Computed values

Compound  Symmetry  Functional  Result
AmNa₂AtO₆  R3̄, no. 148  DFT-r2SCAN  nearest neighbours (At–O) 2.12 Å; nearest neighbours (Am–O) 2.14 Å; nearest neighbours (Na–O) 2.34 Å
LaAg₂KCl₆  R3, no. 146  r²SCAN+rVV10  nearest neighbours (Ag–Cl) 2.69 Å; nearest neighbours (La–Cl) 2.80 Å; nearest neighbours (K–Cl) 3.02 Å